{"formula": "Sc₂Au₆In", "sg": "C2/m", "xc": "r2SCAN", "Sc 3d orbital occupancy per atom": 1.9, "occupied Sc 3d band center relative to the Fermi level [eV]": -2.58, "Au 5d orbital occupancy per atom": 9.6, "occupied Au 5d band center relative to the Fermi level [eV]": -4.80, "In 5s orbital occupancy per atom": 1.3, "occupied In 5s band center relative to the Fermi level [eV]": -6.13}
{"formula": "C₁₂H₁₁BrN₂O", "sg": "P1̄", "xc": "r2SCAN+rVV10", "N 2p orbital occupancy per atom": 3.4, "centroid of the occupied N 2p PDOS (E_VBM = 0) [eV]": -3.73, "Br 4p orbital occupancy per atom": 5.0, "centroid of the occupied Br 4p PDOS (E_VBM = 0) [eV]": -2.87}
{"formula": "CuMg₆ZnO₈", "sg": "P4/mmm", "xc": "r2SCAN+U", "Cu 3d orbital occupancy per atom": 9.2, "centroid of the occupied Cu 3d PDOS (E_VBM = 0) [eV]": -4.70, "Zn 3d orbital occupancy per atom": 9.9, "centroid of the occupied Zn 3d PDOS (E_VBM = 0) [eV]": -5.85, "O 2p orbital occupancy per atom": 5.5, "centroid of the occupied O 2p PDOS (E_VBM = 0) [eV]": -4.02}
{"formula": "CsScP₂S₇", "sg": "C2", "xc": "r2SCAN+rVV10", "Cs 5p orbital occupancy per atom": 6.0, "centroid of the occupied Cs 5p PDOS (E_VBM = 0) [eV]": -7.13, "Sc 3d orbital occupancy per atom": 1.6, "P 3p orbital occupancy per atom": 2.8, "S 3p orbital occupancy per atom": 4.6, "centroid of the occupied S 3p PDOS (E_VBM = 0) [eV]": -2.12}
{"formula": "Cs₂Fe₂P₃O₈F₇", "sg": "Aea2", "xc": "r2SCAN+U", "O 2p orbital occupancy per atom": 5.1, "centroid of the occupied O 2p PDOS (E_VBM = 0) [eV]": -2.77, "F 2p orbital occupancy per atom": 5.6, "centroid of the occupied F 2p PDOS (E_VBM = 0) [eV]": -4.11}
{"formula": "TlAg₂BiI₆", "sg": "R3", "xc": "r2SCAN+rVV10", "Tl 6s orbital occupancy per atom": 2.0, "centroid of the occupied Tl 6s PDOS (E_VBM = 0) [eV]": -4.34, "Tl 6p orbital occupancy per atom": 1.0, "Ag 4d orbital occupancy per atom": 9.9, "centroid of the occupied Ag 4d PDOS (E_VBM = 0) [eV]": -2.97, "Bi 6s orbital occupancy per atom": 2.0}
{"formula": "BaSrNi", "sg": "P2₁/m", "xc": "r2SCAN+rVV10", "Ba 5p orbital occupancy per atom": 6.0, "occupied Ba 5p band center relative to the Fermi level [eV]": -14.33, "Ni 3d orbital occupancy per atom": 9.1, "occupied Ni 3d band center relative to the Fermi level [eV]": -1.74}
{"formula": "Ba2ZnGa3", "sg": "Cm", "xc": "r2SCAN", "Ba 5p orbital occupancy per atom": 5.9, "occupied Ba 5p band center relative to the Fermi level [eV]": -13.67, "Zn 3d orbital occupancy per atom": 10, "occupied Zn 3d band center relative to the Fermi level [eV]": -7.05, "Ga 4s orbital occupancy per atom": 1.4, "occupied Ga 4s band center relative to the Fermi level [eV]": -5.79}
{"formula": "CeIrSb", "sg": "Pnma", "xc": "r2SCAN", "Sb 5s orbital occupancy per atom": 1.5, "occupied Sb 5s band center relative to the Fermi level [eV]": -10.12, "Sb 5p orbital occupancy per atom": 3.3, "occupied Sb 5p band center relative to the Fermi level [eV]": -3.63}
{"formula": "Ho₂OsGe₂", "sg": "C2/m", "xc": "r2SCAN", "Ho 5d orbital occupancy per atom": 2.1, "occupied Ho 5d band center relative to the Fermi level [eV]": -2.59, "Os 5d orbital occupancy per atom": 7.1, "occupied Os 5d band center relative to the Fermi level [eV]": -2.56, "Ge 4s orbital occupancy per atom": 1.3, "occupied Ge 4s band center relative to the Fermi level [eV]": -9.29}
{"formula": "Sr₂Ir₄ZnGe₃", "sg": "P4̄m2", "xc": "r2SCAN", "Ir 5d orbital occupancy per atom": 8.3, "occupied Ir 5d band center relative to the Fermi level [eV]": -2.77, "Zn 3d orbital occupancy per atom": 10, "occupied Zn 3d band center relative to the Fermi level [eV]": -7.30, "Ge 4s orbital occupancy per atom": 1.5, "occupied Ge 4s band center relative to the Fermi level [eV]": -9.47}
{"formula": "Sc₃Ru₂PdSn₃", "sg": "P6̄2m", "xc": "r2SCAN", "Sc 3d orbital occupancy per atom": 1.8, "occupied Sc 3d band center relative to the Fermi level [eV]": -1.88, "Ru 4d orbital occupancy per atom": 7.6, "occupied Ru 4d band center relative to the Fermi level [eV]": -1.77, "Pd 4d orbital occupancy per atom": 9.3, "occupied Pd 4d band center relative to the Fermi level [eV]": -3.85}
{"formula": "Ag₄GeTe₄", "sg": "Cmcm", "xc": "r2SCAN+rVV10", "Ag 4d orbital occupancy per atom": 9.9, "occupied Ag 4d band center relative to the Fermi level [eV]": -4.42, "Ge 4s orbital occupancy per atom": 1.5, "occupied Ge 4s band center relative to the Fermi level [eV]": -9.75, "Ge 4p orbital occupancy per atom": 2.4, "Te 5s orbital occupancy per atom": 1.8}
{"formula": "La3Mg3Ir2Pd", "sg": "P-62m", "xc": "r2SCAN", "La 5d orbital occupancy per atom": 2.4, "occupied La 5d band center relative to the Fermi level [eV]": -2.38, "La 4f orbital occupancy per atom": 0.2, "occupied La 4f band center relative to the Fermi level [eV]": -1.87, "Ir 5d orbital occupancy per atom": 8.2, "occupied Ir 5d band center relative to the Fermi level [eV]": -2.35}
{"formula": "Sr₃Ir₂Ga₃", "sg": "Cmcm", "xc": "r2SCAN", "Ir 5d orbital occupancy per atom": 8.3, "occupied Ir 5d band center relative to the Fermi level [eV]": -2.40, "Ga 4s orbital occupancy per atom": 1.5, "occupied Ga 4s band center relative to the Fermi level [eV]": -6.39, "Ga 4p orbital occupancy per atom": 2.4, "occupied Ga 4p band center relative to the Fermi level [eV]": -2.47}
{"formula": "K₂SrF₄", "sg": "Pbam", "xc": "r2SCAN", "K 3p orbital occupancy per atom": 6.0, "centroid of the occupied K 3p PDOS (E_VBM = 0) [eV]": -9.57, "F 2p orbital occupancy per atom": 5.8, "centroid of the occupied F 2p PDOS (E_VBM = 0) [eV]": -0.61}
{"formula": "Fe₃Al (triiron aluminide)", "sg": "P2/m", "xc": "r2SCAN", "Fe 3d orbital occupancy per atom": 6.8, "occupied Fe 3d band center relative to the Fermi level [eV]": -2.52, "Al 3p orbital occupancy per atom": 2.7, "occupied Al 3p band center relative to the Fermi level [eV]": -4.04}
{"formula": "LaCrAl₅", "sg": "P4/mmm", "xc": "r2SCAN", "La 5d orbital occupancy per atom": 2.9, "occupied La 5d band center relative to the Fermi level [eV]": -2.42, "La 4f orbital occupancy per atom": 0.1, "occupied La 4f band center relative to the Fermi level [eV]": -1.37, "Cr 3d orbital occupancy per atom": 5.2, "occupied Cr 3d band center relative to the Fermi level [eV]": -2.03}
{"formula": "Ca₂MnAu₄Ga₃", "sg": "P4̄m2", "xc": "r2SCAN", "Ga 4p orbital occupancy per atom": 2.8, "occupied Ga 4p band center relative to the Fermi level [eV]": -3.10}
{"formula": "Sr4SiP4", "sg": "P42/nmc", "xc": "r2SCAN+rVV10", "Si 3p orbital occupancy per atom": 2.5, "P 3p orbital occupancy per atom": 4.6, "centroid of the occupied P 3p PDOS (E_VBM = 0) [eV]": -1.57}
{"formula": "Sc₂ZrNbO", "sg": "P4/mmm", "xc": "r2SCAN", "O 2p orbital occupancy per atom": 4.9, "occupied O 2p band center relative to the Fermi level [eV]": -6.52}
{"formula": "Rb₃H₆TeO₆Cl₃", "sg": "R3̄c", "xc": "r2SCAN", "Te 5p orbital occupancy per atom": 1.4, "centroid of the occupied Te 5p PDOS (E_VBM = 0) [eV]": -6.00, "Cl 3p orbital occupancy per atom": 5.7, "centroid of the occupied Cl 3p PDOS (E_VBM = 0) [eV]": -0.24, "O 2p orbital occupancy per atom": 5.0, "centroid of the occupied O 2p PDOS (E_VBM = 0) [eV]": -2.77}
{"formula": "GdTi₆Sn₄", "sg": "R3̄m", "xc": "r2SCAN", "Gd 5d orbital occupancy per atom": 2.4, "occupied Gd 5d band center relative to the Fermi level [eV]": -2.13, "Gd 4f orbital occupancy per atom": 7.0, "occupied Gd 4f band center relative to the Fermi level [eV]": -5.30, "Ti 3d orbital occupancy per atom": 2.9, "occupied Ti 3d band center relative to the Fermi level [eV]": -1.46}
{"formula": "Sc4AuC2Sb", "sg": "P-6m2", "xc": "r2SCAN", "Sc 3d orbital occupancy per atom": 1.8, "Au 5d orbital occupancy per atom": 9.7, "occupied Au 5d band center relative to the Fermi level [eV]": -5.02, "C 2p orbital occupancy per atom": 3.5, "occupied C 2p band center relative to the Fermi level [eV]": -2.25, "Sb 5s orbital occupancy per atom": 1.7}